GGA-PBEsol gives tetragonal YAlO3 (I4/mcm) a cell volume of 199.8 Å³ and a number of atoms in the cell of 20. OFR2 predicts that hexagonal BaP (P-6m2) has a cell volume of 130.4 Å³, a number of atoms in the cell of 4 and a volume per atom of 32.59 Å³. PET-MAD-S 1.6 (machine-learned potential) gives orthorhombic PdPtB (Pmn2_1) a cell volume (Z = 2) of 78.07 Å³ and a volume per atom of 13.01 Å³. MACE-MPA-0 (machine-learned potential) predicts that ScTi2N2 (Immm) has a cell volume of 124.3 Å³ and a number of formula units Z of 2. PET-OMat-S (machine-learned potential) gives K2AgSbCl6 (Fm-3m) a cell volume (40 atoms) of 1225 Å³. r²SCAN predicts that Mg2NbN3 (C2/c) has a cell volume (Z = 8) of 499.7 Å³ and a volume per atom of 10.41 Å³. DFT-LDA predicts that trigonal In3AlPN3 (P3m1) has a cell volume (8 atoms) of 129.6 Å³. r²SCAN gives tetragonal MgTi2Ir2 (P4/mbm) a cell volume of 163.5 Å³ and a number of formula units Z of 2.